First-principles data

We ran r²SCAN on Tl2PoTe3 (R-3m) and found that its density ρ is 7.54 g/cc, its decomposition energy (negative if stable) is 13 meV atom⁻¹, its energy of cohesion is 2.38 eV per atom and its DOS at EF is 0.05 per eV per atom.
We ran LAK on Mg2Ti2Ir2InAl (P-4m2) (under biaxial strain of -0.5% in the (001) plane) and found that its orientationally averaged effective hole mass (harmonic average) is 0.654 m₀ and its median ħω of optical transitions is 2.839 eV.
We ran r²SCAN on Ba2ZnAl2 (Immm) and found that its ωp is 3.06 eV, its Fermi velocity vF (rms) is 4.49 ×10⁵ m/s, its figure of merit ρ0λ is 25.4 ×10⁻¹⁶ Ω m², its ωp,min is 1.10 eV, its Drude plasma energy (maximum over directions) is 4.26 eV and its resistivity scaling figure of merit ρλ for the best axis is 14.8 ×10⁻¹⁶ Ω m².
When SrUMoO6 (C2/c) is calculated with r2SCAN+U, the hull distance is 133 meV atom⁻¹ and the density ρ is 6.18 g/cc.
When CaRh4Ga8 (I4/mmm) is calculated with r²SCAN, the E_form is -0.59 eV per atom.
When Ag3MnI2F6 (C2/m) is calculated with r2SCAN+U, the net magnetization is 0.22 μ_B/atom.
When ordered Mg0.5Zn0.5O (Pmmn) (under biaxial strain of +2% in the (100) plane) is calculated with GGA-PBEsol, the atomic volume is 9.8 Å³/atom.
When Fr2KCrCl6 (Fm-3m) is calculated with r2SCAN+U+rVV10, the magnitude of the Cr spin magnetic moment with spin-orbit coupling is 2.73 μ_B.
When Y3Co7Cu2 (R-3m) is calculated with r²SCAN, the modulus of rigidity is 26.9 GPa, the E-modulus is 75.2 GPa, the negative ratio of transverse to axial strain is 0.40, the density ρ is 7.53 g/cc, the K is 120 GPa and the universal anisotropy factor AU is 4.2.
When La2Ir2Zn (C2/c) is calculated with r²SCAN, the lanthanum 5d occupation number per atom is 2.3, the band center ε_5d − EF of occupied La states is -2.70 eV, the lanthanum 4f occupation number per atom is 0.2, the band center ε_4f − EF of occupied La states is -2.11 eV, the iridium 5d occupation number per atom is 8.1 and the band center ε_5d − EF of occupied Ir states is -2.58 eV.
When Cu5Zn4 (I4/mmm) is calculated with r²SCAN, the real relative permittivity (n² − k²) at 633 nm is -13 and the imaginary relative permittivity (2nk) at 633 nm is 3.1.
We ran r²SCAN on the (10-1) surface of Sr2Cu2HfS5 (C2/m) and found that its surface ionization potential is 4.75 eV.
When CaBi2O4 (R3m) is calculated with r²SCAN, the energy separation between the two highest valence bands is 0.32 eV.
When the point defect La_Ca in Ca4SiN4 (P2_1/c) (crystallographic site 4e, x/a = 0.05, y/b = 0.08, z/c = 0.38) is calculated with HSE, the (0/+) level relative to the valence band maximum is 2.43 eV and the (0/+) level's depth below the conduction band minimum is 0.03 eV.
We ran r²SCAN on CaNi3AgB (P6/mmm) and found that its unscreened Drude plasma energy is 3.84 eV, its minimum principal-axis bare plasma energy ħω_p,min is 2.81 eV, its position of the lowest plasmon resonance is 8.49 eV, its quasi-static Q_LSPR (−ε1/ε2) at 633 nm is 0.07, its opaque-surface solar absorptance α_sol is 40 % and its fraction of daylight transmitted by a 10-nm-thick film is 25 %.
When holes in BiAs3S6 (P21/m) is calculated with HSE06 + SOC, the maximum power factor divided by relaxation time at room temperature is 10 ×10¹⁰ W/(m K² s), the maximum power factor divided by relaxation time at 600 K is 16 ×10¹⁰ W/(m K² s) and the maximum power factor divided by relaxation time at 900 K is 22 ×10¹⁰ W/(m K² s).
We ran r²SCAN on AuIrSe4 (P2/m) and found that its energy separation between the two highest valence bands is 0.63 eV.
We ran r2SCAN+rVV10 on C8H9Cl2NO4 (P-1) and found that its stiffness coefficient c45 is 2.3 GPa, its stiffness coefficient c46 is 0.5 GPa and its stiffness coefficient c56 is 0.2 GPa.
When Ba2SrGa2As4 (C2/m) (at T = 300 K) is calculated with r2SCAN+rVV10, the Λ_median of heat-carrying phonons is 20 nm, the median velocity of the phonons responsible for heat conduction is 1.9 km/s and the median heat-carrier lifetime is 9.9 ps.
When Cd3VCl8 (R-3m) is calculated with r2SCAN+U+rVV10, the monolayer thickness between outermost atomic centers is 2.92 Å, the monolayer strain on release from the crystal is -0.2 %, the bulk layer spacing d is 5.80 Å and the distance of closest approach between atoms of different layers is 3.62 Å.
We ran r²SCAN on Ni13Ir3 (Amm2) and found that its d ln M/d ln V is 1.70 and its K is 232 GPa.
We ran r2SCAN+rVV10 on Sr4SbAs2 (I-42d) and found that its Sb quadrupolar coupling magnitude is 65.4 MHz, its highest nuclear quadrupole resonance frequency of antimony is 19.6 MHz, its electric field gradient Vzz at As is -4.72 ×10²¹ V/m², its asymmetry parameter of the electric field gradient at As is 0.58, its As quadrupolar coupling magnitude is 35.5 MHz and its highest nuclear quadrupole resonance frequency of arsenic is 18.7 MHz.
When triclinic Mg2V2O7 is calculated with M06-SX, the computed electronic band gap is 5.23 eV.
When Ba6Mo3O14 (P3) is calculated with r2SCAN+U, the density ρ is 5.28 g/cc.
When Sr7LaFe8O24 (Pm-3m) is calculated with r2SCAN+U (remark: metallic, and in good metals electrons carry most of the heat), the B/G is 1.69, the longitudinal wave speed cL is 7.27 km/s, the transverse acoustic velocity is 4.18 km/s, the average sound velocity is 4.64 km/s, the Debye temperature is 612 K and the minimum lattice contribution to the thermal conductivity is 1.7 W/mK.
We ran r²SCAN on Mn3Ni (P4/mmm) and found that its g(EF) is 0.69 per eV per atom.
We ran r²SCAN on Sc2SbSe (Pmmn) and found that its modulus of rigidity is 48 GPa and its E-modulus is 118 GPa.
When the point defect Al_Zn in ordered ZnSe0.75S0.25 (P-43m) is calculated with HSE, the (0/+) level relative to the valence band maximum is 2.56 eV and the (0/+) level's depth below the conduction band minimum is 0.02 eV.
When K2Ce2NpS6 (C2/m) is calculated with r2SCAN+rVV10, the stiffness coefficient c11 is 82.1 GPa, the stiffness coefficient c12 is 23.4 GPa, the stiffness coefficient c13 is 17.3 GPa, the stiffness coefficient c22 is 83.6 GPa, the stiffness coefficient c23 is 16.8 GPa and the stiffness coefficient c33 is 41.7 GPa.
When Ge3AsP2 (C2/m) is calculated with r2SCAN+rVV10, the atomic volume is 22.2 Å³/atom.
When AlB4N3P2 (R3m) (under biaxial strain of -1% in the (0001) plane) is calculated with PET-OMAD-S (machine-learned potential), the strain energy is 2.842 meV atom⁻¹ and the direction-averaged in-plane stress σip (positive for tension) is -5.074 GPa.
We ran r2SCAN+rVV10 on Cr2Se2ICl (Pmm2) and found that its hull distance is 23 meV atom⁻¹, its energy of cohesion is 3.55 eV per atom, its density ρ is 4.83 g/cc and its spin-orbit-corrected formation energy per atom is -0.939 eV per atom.